When rhombohedral LaFeO₃ (R-3c, #167) is calculated with r2SCAN meta-GGA, the volume of the conventional unit cell (hexagonal axes) is 362.4 Å³ and the number of atoms in the cell is 30.
We ran SCAN+rVV10 on SbH (P21/m) and found that its volume of the conventional unit cell is 82.48 Å³ and its number of formula units Z is 2.
When MoSnO4 (P213) is calculated with r2SCAN+SOC, the volume of the conventional unit cell (Z = 4) is 393.9 Å³.
When stannite Cu2HgGeS4 (I-42m) is calculated with PET-OMat-S (machine-learned potential), the volume of the conventional unit cell (Z = 2) is 326.7 Å³.
When trigonal Ta₂MoAl₈Ni (P3m1, #156) is calculated with r2SCAN meta-GGA, the volume of the conventional unit cell is 178.5 Å³, the number of formula units Z is 1 and the volume per atom is 14.87 Å³.
We ran DFT (PBEsol) on rhombohedral ZnAl₄As₄Se (R3m, #160) and found that its volume of the conventional unit cell (hexagonal axes) is 682.8 Å³ and its number of formula units Z is 3.
When monoclinic Rh₆Cu₃AlIn₂ (C2/m, #12) is calculated with r2SCAN meta-GGA, the volume of the conventional unit cell (24 atoms) is 338.2 Å³.
When BaLaAu (Cmcm) is calculated with r2SCAN meta-GGA, the volume of the conventional unit cell is 415.9 Å³ and the number of formula units Z is 4.
We ran optB88-vdW on hexagonal AuBiO₂ (P6₃/mmc, #194) and found that its volume of the conventional unit cell is 153.4 Å³ and its number of atoms in the cell is 8.
We ran rVV10 on C3H9BrSn (P21/m) and found that its volume of the conventional unit cell is 335.8 Å³ and its number of atoms in the cell is 28.
We ran PET-OMAD-S (machine-learned potential) on tetragonal MgCdSe₂ (P4/mmm, #123) and found that its volume of the conventional unit cell is 85.84 Å³, its number of atoms in the cell is 4 and its volume per atom is 21.46 Å³.
When cubic IrSi₂ (Fm-3m, #225) is calculated with LAK, the volume of the conventional unit cell is 183.5 Å³ and the number of formula units Z is 4.
When orthorhombic RuSbAs (Pmn2₁, #31) is calculated with r2SCAN meta-GGA, the volume of the conventional unit cell (Z = 2) is 114.9 Å³.
When Ba3CaSe4 (Cmmm) is calculated with DFT (PBEsol), the volume of the conventional unit cell is 523.6 Å³ and the number of formula units Z is 2.
We ran rev-vdW-DF2 on monoclinic Cu₆Sn₅ and found that its volume of the conventional unit cell (44 atoms) is 794.6 Å³.
When rhombohedral Ag₃NbSeTe₃ (R3m, #160) is calculated with PET-OMAD-S (machine-learned potential), the volume of the conventional unit cell (hexagonal axes, Z = 3) is 735.3 Å³.
When B1 InN is calculated with LAK, the volume of the conventional unit cell (8 atoms) is 104.2 Å³ and the volume per atom is 13.02 Å³.
When La2PdZn7 (P-4m2) is calculated with r2SCAN meta-GGA, the volume of the conventional unit cell (Z = 1) is 193.4 Å³.
We ran BEEF-vdW on orthorhombic Ga₄NAs₃ (Pmm2, #25) and found that its volume of the conventional unit cell (Z = 1) is 164.8 Å³ and its volume per atom is 20.60 Å³.
We ran mBEEF on TiSnO4 (I-4m2) and found that its volume of the conventional unit cell (12 atoms) is 152.1 Å³.
We ran PET-OMat-S+D3(BJ) (machine-learned potential) on monoclinic Ga₂Te₂BrI (Cm, #8) and found that its volume of the conventional unit cell is 400.9 Å³ and its number of atoms in the cell is 12.
When Zr3O (P6322) is calculated with r2SCAN meta-GGA, the volume of the conventional unit cell is 143.7 Å³ and the number of formula units Z is 2.
When Y3AlIn2N6 (P3m1) is calculated with DFT (PBEsol), the volume of the conventional unit cell (Z = 1) is 188.5 Å³.
We ran r2SCAN+rVV10 on monoclinic ScHf(CN₂)₂N (C2, #5) and found that its volume of the conventional unit cell (36 atoms) is 436.7 Å³.
We ran DFT (PBEsol) on CsTlF2 (Amm2) and found that its volume of the conventional unit cell (8 atoms) is 198.5 Å³.
When tetragonal NaLiGa₂Te₄ (P-42c, #112) is calculated with PET-MAD-S 1.6 (machine-learned potential), the volume of the conventional unit cell is 510.9 Å³ and the number of formula units Z is 2.
When α-BiFeO₃ is calculated with r2SCANh, the volume of the conventional unit cell (hexagonal axes) is 372.6 Å³, the number of atoms in the cell is 30 and the volume per atom is 12.42 Å³.
We ran r2SCAN+rVV10 on rhombohedral GaHf₄Se₈ (R-3m, #166) and found that its volume of the conventional unit cell (hexagonal axes) is 1003 Å³, its number of formula units Z is 3 and its volume per atom is 25.72 Å³.
We ran DFT (PBE) on rhombohedral RbLaO₂ (R-3m, #166) and found that its volume of the conventional unit cell (hexagonal axes) is 242.2 Å³ and its number of atoms in the cell is 12.
We ran DFT (PBEsol) on InAlO3 (C2/m) and found that its volume of the conventional unit cell (20 atoms) is 236.8 Å³.
We ran DFT (PBEsol) on cubic Ag₃Zn (Pm-3m, #221) and found that its volume of the conventional unit cell (Z = 1) is 63.96 Å³.
We ran PBE+D3(BJ) on tetragonal Cd₂SeTe (P-4m2, #115) and found that its volume of the conventional unit cell is 127.2 Å³, its number of formula units Z is 1 and its volume per atom is 31.80 Å³.